First-principles data

Co<sub>3</sub>NiCu<sub>2</sub>In<sub>2</sub> [Fmmm] by r2SCAN meta-GGA => mean distance from Co to its 12 nearest neighbours 2.672 Å